First-principles data

With r²SCAN+rVV10, we obtain for RbP15 in P-1 a m_e* at 17° from [1−10] of 0.63 m_0, a m_e* at 18° from [111] of 1.5 m_0 and a m_e* at 15° from [11−1] of 1.9 m_0.
With r2SCAN meta-GGA, we obtain for Th2PuO6 in P-3m1 an in-plane electron effective mass m*_ab of 16 m_0.